Ziman's formula (on r²SCAN's electron-phonon coupling, with PBEsol's spin-orbit correction) gives KAuCd2 (R3m) a temperature coefficient of the phonon-limited resistivity at 300 K (r2SCAN, with any spin-orbit correction) of 0.338 % per K.